Simulation summary

formula; symmetry; theory; result
MgZrAu; P-62m; DFT (r2SCAN); "states at the Fermi level per eV per atom of its element (Zr 4d) 1.78; states at the Fermi level per eV per atom of its element (Au 5d) 0.11"
Sc₃Ag₂Al; P4/mmm; DFT (r2SCAN); "states at the Fermi level per eV per atom of its element (Sc 3d) 0.73; states at the Fermi level per eV per atom of its element (Ag 4d) 0.056; states at the Fermi level per eV per atom of its element (Al 3p) 0.18"